{"compound": "Mg₂Zn₅Al₂O₁₄H₁₄Br₄Cl₂F₄", "space_group": "No. 1", "method": "HSE06", "calculated least direct gap [eV]": 3.33, "calculated band gap with spin-orbit coupling [eV]": 3.25}
{"compound": "NiTaO₄", "space_group": "No. 109", "method": "r2SCAN+U and HSE06", "largest shear thickness coupling k2 [%]": 0.4, "largest clamped film e31f [C/m²]": 0.16, "largest harvesting figure [GPa]": 0.1}
{"compound": "CuAlS2", "space_group": "P-4m2", "system": "self-trapped hole", "method": "r2SCAN", "remark": "no self-trapped carrier was found", "trapping energy [eV]": 0.00}
{"compound": "SrLu₂H₈", "space_group": "No. 123", "method": "PET-OMAD-S (machine-learned potential)", "bulk modulus [GPa]": 46}